amorphous 38.7SiO2-26.5SrO-24.3TiO2-10.5Al2O3 (mol%) was studied in r2SCAN+rVV10 (remark: a learned potential made the glass), where its glass-limit thermal conductivity at 300 K from Cahill's formula equals 0.95 W m-1 K-1, its Cahill-Pohl lower limit to the thermal conductivity at high T equals 1.1 W m-1 K-1, its longitudinal speed of sound equals 5.34 km s⁻¹ and its shear wave velocity equals 2.88 km s⁻¹.
Within r2SCAN+rVV10, La2BC [C2/m, monoclinic] is found to have a lanthanum 5d density of states at the Fermi energy per eV per lanthanum atom of 0.84, a lanthanum 4f density of states at the Fermi energy per eV per lanthanum atom of 0.083, a boron 2p density of states at the Fermi energy per eV per boron atom of 0.23 and a carbon 2p density of states at the Fermi energy per eV per carbon atom of 0.21.
MnInAlTe4 [I-4, tetragonal] was studied in r2SCAN+rVV10, where its me* (DOS) equals 0.49 m₀, its NC (300 K) equals 8.7e+18 per cm³, its gap to the next-higher conduction band in the same spin channel equals 0.48 eV, its mh* equals 1.6 m₀, its effective hole mass for density of states calculations equals 2.2 m₀ and its effective density of states at the valence band edge at 300 K equals 8.2e+19 per cm³.
Within r2SCAN, CaInCl3 [Cmcm, orthorhombic] is found to have a lowest optical-branch frequency at the BZ center (negative for an imaginary mode) of 21.76 cm^-1, an average high-frequency dielectric constant of 3.502 and a polarization-averaged long-wavelength refractive index of 1.871.
Within r2SCAN, Si6O11S2 [C2, monoclinic] is found to have a total magnetic moment per atom of 0.0 μ_B/atom.
Al2InGaPSb3 [Amm2, orthorhombic] was studied in AM05, where its average volume per atom equals 28 A^3/atom.
Within r2SCAN, Sm2Zn6Ge3(10-10) surface [P-62m, hexagonal] (terminated by a half layer of Zn2Ge, with Zn beneath) is found to have a specific surface energy of 1.3 J m⁻².
Within r2SCAN, InNbO3 [R-3, rhombohedral] is found to have a strongest IR peak position of 536 cm^-1, an integrated intensity of the strongest infrared absorption band of 2253 km/mol, a total infrared absorption intensity of 6396 km/mol and a highest longitudinal-optic (LO) polar mode frequency of 770 cm^-1.
Within r2SCAN, IrPtB [P2_1/m, monoclinic] is found to have a L* (CIELAB colour) of 82, an a* of 2, a CIE 1976 b* coordinate of 10 and a colour coordinate C* (CIELAB) of 10.
Within HSE06 with r2SCAN's spin-orbit shift, a MoTeS/palladium diselenide heterobilayer is found to have a computed band gap Eg of the bottom layer of 2.25 eV and a computed band gap Eg of the top layer of 1.49 eV.
Within r2SCAN, ScPd6In5 [Cmmm, orthorhombic] is found to have a density of states at the Fermi energy of 0.33 per eV per atom.
Within rSCAN, magnesium boron nitride [P4/mmm, tetragonal] is found to have a computed E_gap of 0.7 eV.
Substitutional Si on the B site (Si(B)) in Mg5(BO3)3F [Pnma, orthorhombic] (8d site (0.07, 0.58, 0.04)) was studied in r2SCAN with HSE06 band edges, where its PL FWHM (300 K, hole capture, initial charge -1) equals 1.03 eV.
zinc cobaltite [Fd-3m, cubic] (T/K = 300) was studied in r2SCAN+U, where its cutoff frequency for 50% of the phonon heat transport in 100 nm grains equals 139 cm^-1 and its cutoff frequency for 90% of the phonon heat transport in 100 nm grains equals 335 cm^-1.
Within r2SCAN with HSE06 band edges, a Sr-on-Y antisite defect (Sr(Y)) in Sr6Y2Al4O15 [C2, monoclinic] (remark: further charges may be stable) is found to have a zero-phonon line energy E_ZPL for capture of an electron by the defect with charge 0 of 4.40 eV, a structural relaxation energy after a defect of charge 0 captures an electron of 1.17 eV, a mean energy of the phonons coupled to electron capture by a center of charge 0 of 56 meV, a lower limit on the Huang–Rhys factor for electron capture by a center of charge 0 of 21.0, a classical NMP barrier (e⁻ capture, initial charge state 0) of 2.24 eV and a peak emission energy Eem for electron capture at charge 0 (if radiative) of 3.24 eV.
Within HSE06, K5IrO6 [C2/m, monoclinic] is found to have a largest sphere-integrated Ir moment magnitude of 0.80 μB and a largest sphere-integrated O moment magnitude of 0.23 μB.
A Cu interstitial (Cu(i)) in ReO3-type scandium trifluoride was studied in r2SCAN with HSE06 band edges, where its unpaired-electron count n_unp at a net charge of +2 equals 1, its unpaired-electron count n_unp at a net charge of +1 equals 0.00 and its unpaired-electron count n_unp at a net charge of -1 equals 0.00.
R-3 CaSnO3(01-12) on Fd-3m Si(110) was studied in r2SCAN+rVV10, where its ideal work of separation (W_sep) equals 1.85 J m⁻², its shortest nearest-neighbor distance across the interface equals 1.62 Å and its interfacial dipole energy equals -2.12 eV.
Sc6RuTe2 [P-62m, hexagonal] was studied in r2SCAN, where its average net Bader charge per Sc atom equals 1.25 e, its average net Bader charge per Ru atom equals -3.73 e and its average net Bader charge per Te atom equals -1.90 e.
TiMoFe4 [F-43m, cubic] was studied in r2SCAN, where its volume magnetization μ0M equals 1.40 T and its DOS spin polarization at EF equals 44 %.
Ca3Ir2Zn3 [Cmcm, orthorhombic] was studied in r2SCAN, where its reflectance at 450 nm equals 55 %, its reflectance at 550 nm equals 55 %, its reflectance at 633 nm equals 54 % and its reflectance at 650 nm equals 54 %.
Within r2SCAN+U, iron(III) phosphite [P6_3/m, hexagonal] (T/K = 600) is found to have an intragrain lattice thermal conductivity along a for a grain size of 100 nm of 0.87 W m-1 K-1 and a lattice thermal conductivity along the b axis within a single 100 nm grain of 0.87 W m-1 K-1.
Within r2SCAN, NaBi2SbO6 [R3, rhombohedral] is found to have an energy above the ground-state hull of 28 meV per atom, a cohesive energy of the solid of 4.03 eV/atom, a volumetric mass density of 7.69 g/cm3 and a formation energy per atom including spin-orbit coupling of -1.409 eV/atom.
Within r2SCAN shifted to the HSE06 gap, Rb3WO3F3 [R3] is found to have a refractive index in the long-wavelength limit of 1.62, an optical dielectric constant of 2.63, a refractive index n (λ = 589 nm) of 1.64, a birefringence in the long-wavelength limit of 0.099, an optical birefringence at 589 nm of 0.109 and an Abbe's number of 45.